{"compound": "FeNbO4", "space_group": "C2/m", "system": "(001) surface", "method": "r²SCAN+rVV10", "surface EA (semi-local DFT) [eV]": 4.71, "surface ionisation potential from a semi-local functional [eV]": 6.54}
{"compound": "GeO2", "space_group": "P42/mnm", "system": "Cr migration by the interstitial mechanism, rutile, charge +3, unpaired electrons: 3", "method": "r2SCAN", "energy barrier for migration along [1 0 0] [eV]": 1.79, "upper-bound estimate of the three-dimensional migration energy barrier [eV]": 1.88}
{"compound": "C₁₀H₈N₂O₃S", "space_group": "P-1, #2", "method": "r²SCAN+rVV10 shifted to the HSE06 gap", "static refractive index n(0)": 1.86, "high-frequency dielectric constant ε∞": 3.45, "refractive index at 589 nm": 1.93, "static electronic birefringence": 0.526, "birefringence value (Δn) at λ = 589 nm": 0.637, "Abbe coefficient": 15}
{"compound": "HfTi₃C₂N₂", "space_group": "P4mm, #99", "system": "(110) facet, 8.7 Å slab", "method": "PBEsol", "surface energy [J m-2]": 1.46}
{"compound": "Ti₅Co₂GaC₅", "space_group": "P4/mmm, #123", "system": "double counting: fixed, bands: r2scan, kelvin: 600", "method": "r²SCAN+DMFT at 600 K with a fixed double counting", "share of the density of states projected onto magnetic ions at the poorer gap edge in dynamical mean-field theory (0 if there is no gap or a wide band sets it) [%]": 0.00}
{"compound": "PdBi₂/1L-SnS", "method": "r²SCAN+rVV10", "energy per unit area to separate the interface into unrelaxed slabs [J m-2]": 0.422, "sheet-to-surface distance [Å]": 3.33, "WF of the contact [eV]": 3.84, "shift of the vacuum level caused by the 2D overlayer [eV]": 0.0611}
{"compound": "Ti2NbIr", "space_group": "Fm-3m", "method": "r2SCAN", "wavelength of the reflectance dip [nm]": 660, "dip reflectance [%]": 54}
{"compound": "Pd₈As₂Se", "space_group": "C2/m, #12", "method": "r2SCAN", "plasma energy [eV]": 3.69, "root-mean-square Fermi velocity [×10⁵ m/s]": 3.88, "ρ·λ [×10⁻¹⁶ Ω m²]": 15.7, "minimum plasma energy ħω_p [eV]": 3.01, "largest principal plasma frequency [eV]": 4.19, "product of resistivity and electron mean free path along the most favourable axis [×10⁻¹⁶ Ω m²]": 12.2}
{"compound": "L12-ordered Pt₃Cu", "method": "HSE06", "theoretical bandgap [eV]": 0.00}
{"compound": "C2N2O6S2", "space_group": "C2/c", "system": "at 1.5 GPa", "method": "rVV10", "remark": "doubtful", "hole effective mass mh* harmonically averaged over directions [m0]": 6.481}
{"compound": "Mg₂PdBi", "space_group": "P4/mmm, #123", "method": "r2SCAN", "bandgap calculated with spin–orbit coupling (SOC) [eV]": 0.00}
{"compound": "LiMgPtSn", "space_group": "F-43m, #216", "method": "r2SCAN", "reflectance at a wavelength of 450 nm [%]": 37, "reflectance at a wavelength of 550 nm [%]": 11, "reflectance at a wavelength of 633 nm [%]": 54, "reflectance at a wavelength of 650 nm [%]": 65}
{"compound": "C14H13N3O3", "space_group": "Cc", "method": "r²SCAN+rVV10", "formation energy per atom [eV atom⁻¹]": -0.15}
{"compound": "CoZn₂In", "space_group": "P-42₁m, #113", "method": "r2SCAN", "maximum local magnetic moment [μ_B]": 1.18, "saturation magnetisation μ_0M_s [T]": 0.17, "absolute spin polarisation at the Fermi level [%]": 100, "FM stabilisation energy against the most favourable competing order [meV per magnetic atom]": 36}
{"compound": "Sc₂Pt₂Sn", "space_group": "P4/mbm, #127", "method": "r2SCAN", "ρλ product along the least favorable axis [×10⁻¹⁶ Ω m²]": 19.0}
{"compound": "Y₃Co₃Al₄", "space_group": "Pnma, #62", "method": "r2SCAN", "shortest Co–Al bond length [Å]": 2.44, "shortest Y–Co bond length [Å]": 2.70}
{"compound": "Rh₂NiGe", "space_group": "Fmmm, #69", "method": "r2SCAN", "reflectance at a wavelength of 450 nm [%]": 59, "reflectance at a wavelength of 550 nm [%]": 59, "reflectance at a wavelength of 633 nm [%]": 61, "reflectance at a wavelength of 650 nm [%]": 61}
{"compound": "Nb₆PdPt", "space_group": "Pm-3, #200", "method": "r²SCAN+DMFT at 600 K with a fixed double counting", "share of the density of states projected onto magnetic ions at the poorer gap edge in dynamical mean-field theory (0 if there is no gap or a wide band sets it) [%]": 0.00}
{"compound": "SrPtSb", "space_group": "I41md", "method": "r²SCAN+rVV10", "ρλ product along the least favorable axis [×10⁻¹⁶ Ω m²]": 30.2}
{"compound": "Na3Ca2SbO6", "space_group": "Fddd", "method": "r²SCAN + SOC", "spin splitting of the valence band [meV]": 0.00, "linear spin-splitting coefficient for holes [eV Å]": 0.00, "spin splitting ΔCB [meV]": 0.00, "SOC-induced spin-splitting parameter α (conduction band) [eV Å]": 0.00}
{"compound": "Pb₃SnSTe₃", "space_group": "R3m, #160", "method": "HSE06", "theoretical bandgap [eV]": 0.71}
{"compound": "zircon-type LuPO₄", "method": "SCAN", "theoretical bandgap [eV]": 6.77, "expt.": "band gap 8.3 eV"}
{"compound": "Ca₃Au₇Ge₄", "space_group": "C2/m, #12", "method": "r2SCAN", "DOS at EF with SOC [per eV per atom]": 0.33}
{"compound": "MnFeB₂", "space_group": "Imm2, #44", "method": "r2SCAN", "aggregate shear-wave velocity VS [km/s]": 5.010, "Debye temperature from elastic wave velocities [K]": 817.2}
{"compound": "Li₇PuO₆", "space_group": "R3, #146", "method": "r²SCAN+U", "distance to the convex hull [meV per atom]": 27, "theoretical density [g/cm^3]": 4.60}
{"compound": "EuF2", "space_group": "Fm-3m", "method": "r²SCAN+D4", "shear modulus (isotropic average) [GPa]": 33.1, "orientation-averaged Young's modulus [GPa]": 87.1, "Poisson coefficient ν in the isotropic approximation": 0.315, "elastic modulus C11 [GPa]": 126, "elastic modulus C12 [GPa]": 54.7, "elastic modulus C13 [GPa]": 54.7, "expt.": "shear modulus 30.79 GPa (fluorite, single crystal, 300 K, Hill average of single-crystal constants, ultrasonic pulse), Poisson's ratio 0.294 (fluorite, single crystal, 300 K, Hill average of single-crystal constants, ultrasonic pulse), C11 121.6 GPa (fluorite, single crystal, 77 K, ultrasonic), C12 50.1 GPa (fluorite, single crystal, 77 K, ultrasonic)"}
{"compound": "film of NaAlF₄ (010) on Sb₂Te₂Se (0001)", "method": "r²SCAN+rVV10 with HSE06 band edges", "ΔEv (film relative to the substrate) [eV]": -5.12, "ΔEc (film relative to the substrate) [eV]": 3.97}
{"compound": "BaIr2Si2", "space_group": "I4/mmm", "method": "WC", "electronic density of states near the Fermi level (within about 0.2 eV) [states/eV per atom]": 0.257}
{"compound": "Sr4Ag3Sn", "space_group": "Pmm2", "system": "+3% biaxial strain in the (001) plane", "method": "PBEsol", "electronic density of states near the Fermi level (within about 0.2 eV) [states/eV per atom]": 0.716, "avg. in-plane stress (+ = tension) [GPa]": 1.444}
{"compound": "AlPS₄", "space_group": "I-4, #82", "method": "r2SCAN", "remark": "signs depend on the cell's orientation", "piezoelectric modulus d14 [pC/N]": -0.3, "piezoelectric modulus d15 [pC/N]": 0.0, "piezoelectric modulus d31 [pC/N]": -3.0, "piezoelectric modulus d36 [pC/N]": -10.7}
{"compound": "HoPd₅Si", "space_group": "P4/mmm, #123", "method": "r2SCAN", "theoretical density [g/cm^3]": 10.63, "energy above the lowest-energy combination of other phases [meV per atom]": -15, "total density of states (TDOS) at EF [per eV per atom]": 0.14}
{"compound": "In8As7P", "space_group": "F-43m", "system": "(110) surface, ending in In4As4 over In4As3P and, on the other side, ending in In4As3P over In4As4", "method": "r²SCAN+rVV10", "average surface formation energy [J m-2]": 0.71, "average isotropic surface stress (positive = tensile) [N/m]": 0.5}